r²SCAN gives CaMg₃Pt (#11) a free-carrier plasma frequency of 4.72 eV, a root mean square (RMS) electron velocity on the Fermi surface of 6.59 ×10⁵ m/s, a resistivity–mean free path product (ρλ) of 15.6 ×10⁻¹⁶ Ω m², a smallest intraband plasma frequency of 4.12 eV, a maximum plasma energy ħω_p of 5.71 eV and a resistivity–mean free path product along the best axis of 11.4 ×10⁻¹⁶ Ω m².
r²SCAN predicts that ZrCoAl₅ (#123) has a free-carrier plasma frequency of 4.87 eV, a root mean square (RMS) electron velocity on the Fermi surface of 7.25 ×10⁵ m/s, a resistivity–mean free path product (ρλ) of 15.5 ×10⁻¹⁶ Ω m², a smallest intraband plasma frequency of 3.69 eV, a maximum plasma energy ħω_p of 5.36 eV and a resistivity–mean free path product along the best axis of 13.0 ×10⁻¹⁶ Ω m².
r²SCAN predicts that ScPd6Zn (P4/mmm) has a free-carrier plasma frequency of 4.62 eV, a root mean square (RMS) electron velocity on the Fermi surface of 4.02 ×10⁵ m/s, a resistivity–mean free path product (ρλ) of 11.2 ×10⁻¹⁶ Ω m², a smallest intraband plasma frequency of 4.38 eV, a maximum plasma energy ħω_p of 4.74 eV and a resistivity–mean free path product along the best axis of 10.7 ×10⁻¹⁶ Ω m².
r²SCAN predicts that Sc₂IrPt₃Sn₄ (#115) has a free-carrier plasma frequency of 3.64 eV, a root mean square (RMS) electron velocity on the Fermi surface of 4.24 ×10⁵ m/s, a resistivity–mean free path product (ρλ) of 18.0 ×10⁻¹⁶ Ω m², a smallest intraband plasma frequency of 3.54 eV, a maximum plasma energy ħω_p of 3.84 eV and a resistivity–mean free path product along the best axis of 15.7 ×10⁻¹⁶ Ω m².
r²SCAN gives YPdAg (#107) a free-carrier plasma frequency of 4.41 eV, a root mean square (RMS) electron velocity on the Fermi surface of 5.42 ×10⁵ m/s, a resistivity–mean free path product (ρλ) of 14.5 ×10⁻¹⁶ Ω m², a smallest intraband plasma frequency of 4.32 eV, a maximum plasma energy ħω_p of 4.60 eV and a resistivity–mean free path product along the best axis of 12.6 ×10⁻¹⁶ Ω m².
r²SCAN predicts that Ba2Ag2Au15 (R-3m) has a free-carrier plasma frequency of 3.83 eV, a root mean square (RMS) electron velocity on the Fermi surface of 7.01 ×10⁵ m/s, a resistivity–mean free path product (ρλ) of 25.2 ×10⁻¹⁶ Ω m², a smallest intraband plasma frequency of 3.51 eV, a maximum plasma energy ħω_p of 4.41 eV and a resistivity–mean free path product along the best axis of 20.9 ×10⁻¹⁶ Ω m².
r²SCAN predicts that SrAlSn3 (I4mm) has a free-carrier plasma frequency of 5.98 eV, a root mean square (RMS) electron velocity on the Fermi surface of 11.0 ×10⁵ m/s, a resistivity–mean free path product (ρλ) of 16.1 ×10⁻¹⁶ Ω m², a smallest intraband plasma frequency of 1.70 eV, a maximum plasma energy ħω_p of 7.23 eV and a resistivity–mean free path product along the best axis of 11.2 ×10⁻¹⁶ Ω m².
r²SCAN gives CaLaNi₂Pt₆B₂ (#65) a free-carrier plasma frequency of 2.76 eV, a root mean square (RMS) electron velocity on the Fermi surface of 2.97 ×10⁵ m/s, a resistivity–mean free path product (ρλ) of 23.8 ×10⁻¹⁶ Ω m², a smallest intraband plasma frequency of 2.56 eV, a maximum plasma energy ħω_p of 3.10 eV and a resistivity–mean free path product along the best axis of 16.6 ×10⁻¹⁶ Ω m².
r²SCAN gives CuCo3S8 (R-3) a free-carrier plasma frequency of 2.31 eV, a root mean square (RMS) electron velocity on the Fermi surface of 3.38 ×10⁵ m/s, a resistivity–mean free path product (ρλ) of 37.0 ×10⁻¹⁶ Ω m², a smallest intraband plasma frequency of 2.21 eV, a maximum plasma energy ħω_p of 2.36 eV and a resistivity–mean free path product along the best axis of 35.2 ×10⁻¹⁶ Ω m².
r²SCAN gives ScFe₄Sn (#216) a free-carrier plasma frequency of 3.12 eV, a root mean square (RMS) electron velocity on the Fermi surface of 1.94 ×10⁵ m/s, a resistivity–mean free path product (ρλ) of 12.6 ×10⁻¹⁶ Ω m² and a degree of spin polarization of the current of 57 %.
r²SCAN predicts that SrRhGa₃ (#107) has a free-carrier plasma frequency of 5.41 eV, a root mean square (RMS) electron velocity on the Fermi surface of 6.49 ×10⁵ m/s, a resistivity–mean free path product (ρλ) of 11.7 ×10⁻¹⁶ Ω m², a smallest intraband plasma frequency of 4.60 eV, a maximum plasma energy ħω_p of 5.78 eV and a resistivity–mean free path product along the best axis of 10.2 ×10⁻¹⁶ Ω m².
r²SCAN predicts that ZnGa₄Al (#15) has a free-carrier plasma frequency of 8.98 eV, a root mean square (RMS) electron velocity on the Fermi surface of 12.3 ×10⁵ m/s, a resistivity–mean free path product (ρλ) of 7.92 ×10⁻¹⁶ Ω m², a smallest intraband plasma frequency of 8.31 eV, a maximum plasma energy ħω_p of 9.45 eV and a resistivity–mean free path product along the best axis of 7.12 ×10⁻¹⁶ Ω m².
r²SCAN gives LaY₄Se₅ (#12) a free-carrier plasma frequency of 4.85 eV, a root mean square (RMS) electron velocity on the Fermi surface of 6.59 ×10⁵ m/s, a resistivity–mean free path product (ρλ) of 14.9 ×10⁻¹⁶ Ω m², a smallest intraband plasma frequency of 4.56 eV, a maximum plasma energy ħω_p of 5.11 eV and a resistivity–mean free path product along the best axis of 13.7 ×10⁻¹⁶ Ω m².
r²SCAN gives Y₆InSi₂ (#71) a free-carrier plasma frequency of 1.34 eV, a root mean square (RMS) electron velocity on the Fermi surface of 1.76 ×10⁵ m/s, a resistivity–mean free path product (ρλ) of 51.5 ×10⁻¹⁶ Ω m², a smallest intraband plasma frequency of 1.32 eV, a maximum plasma energy ħω_p of 1.37 eV and a resistivity–mean free path product along the best axis of 49.4 ×10⁻¹⁶ Ω m².
r²SCAN gives AgIr₅S₈ (#216) a free-carrier plasma frequency of 1.20 eV, a root mean square (RMS) electron velocity on the Fermi surface of 1.54 ×10⁵ m/s, a resistivity–mean free path product (ρλ) of 57.7 ×10⁻¹⁶ Ω m² and a degree of spin polarization of the current of 100 %.
r²SCAN gives YZrSn (#129) a free-carrier plasma frequency of 2.63 eV, a root mean square (RMS) electron velocity on the Fermi surface of 3.41 ×10⁵ m/s, a resistivity–mean free path product (ρλ) of 25.8 ×10⁻¹⁶ Ω m², a smallest intraband plasma frequency of 1.42 eV, a maximum plasma energy ħω_p of 3.06 eV and a resistivity–mean free path product along the best axis of 19.5 ×10⁻¹⁶ Ω m².
r²SCAN gives Ca₂AuIn (#123) a free-carrier plasma frequency of 5.57 eV, a root mean square (RMS) electron velocity on the Fermi surface of 7.39 ×10⁵ m/s, a resistivity–mean free path product (ρλ) of 13.4 ×10⁻¹⁶ Ω m², a smallest intraband plasma frequency of 4.93 eV, a maximum plasma energy ħω_p of 5.86 eV and a resistivity–mean free path product along the best axis of 12.7 ×10⁻¹⁶ Ω m².
r²SCAN gives SrMg3 (Fm-3m) a free-carrier plasma frequency of 4.59 eV, a root mean square (RMS) electron velocity on the Fermi surface of 6.51 ×10⁵ m/s and a resistivity–mean free path product (ρλ) of 16.6 ×10⁻¹⁶ Ω m².
r²SCAN predicts that YFe4Ga (F-43m) has a free-carrier plasma frequency of 2.80 eV, a root mean square (RMS) electron velocity on the Fermi surface of 2.65 ×10⁵ m/s, a resistivity–mean free path product (ρλ) of 20.4 ×10⁻¹⁶ Ω m² and a degree of spin polarization of the current of 60 %.
r²SCAN predicts that BaAu3 (R-3m) has a free-carrier plasma frequency of 4.41 eV, a root mean square (RMS) electron velocity on the Fermi surface of 8.52 ×10⁵ m/s, a resistivity–mean free path product (ρλ) of 23.5 ×10⁻¹⁶ Ω m², a smallest intraband plasma frequency of 1.92 eV, a maximum plasma energy ħω_p of 5.23 eV and a resistivity–mean free path product along the best axis of 17.3 ×10⁻¹⁶ Ω m².
r²SCAN gives Zr₆MoRh₅ (#65) a free-carrier plasma frequency of 4.16 eV, a root mean square (RMS) electron velocity on the Fermi surface of 4.23 ×10⁵ m/s, a resistivity–mean free path product (ρλ) of 12.8 ×10⁻¹⁶ Ω m², a smallest intraband plasma frequency of 4.03 eV, a maximum plasma energy ħω_p of 4.42 eV and a resistivity–mean free path product along the best axis of 11.1 ×10⁻¹⁶ Ω m².
r²SCAN gives TiRh₃Al₂ (#123) a free-carrier plasma frequency of 3.73 eV, a root mean square (RMS) electron velocity on the Fermi surface of 3.37 ×10⁵ m/s, a resistivity–mean free path product (ρλ) of 14.0 ×10⁻¹⁶ Ω m², a smallest intraband plasma frequency of 2.60 eV, a maximum plasma energy ħω_p of 4.18 eV and a resistivity–mean free path product along the best axis of 10.7 ×10⁻¹⁶ Ω m².
r²SCAN+U predicts that AgCuF₄ (#140) has a free-carrier plasma frequency of 1.32 eV, a root mean square (RMS) electron velocity on the Fermi surface of 1.14 ×10⁵ m/s, a resistivity–mean free path product (ρλ) of 35.5 ×10⁻¹⁶ Ω m², a smallest intraband plasma frequency of 1.24 eV, a maximum plasma energy ħω_p of 1.46 eV and a resistivity–mean free path product along the best axis of 31.1 ×10⁻¹⁶ Ω m².
r²SCAN+U predicts that RbV2WO8 (C2/m) has a free-carrier plasma frequency of 1.34 eV, a root mean square (RMS) electron velocity on the Fermi surface of 3.94 ×10⁵ m/s, a resistivity–mean free path product (ρλ) of 108 ×10⁻¹⁶ Ω m², a smallest intraband plasma frequency of 0.00 eV, a maximum plasma energy ħω_p of 1.77 eV and a resistivity–mean free path product along the best axis of 62.1 ×10⁻¹⁶ Ω m².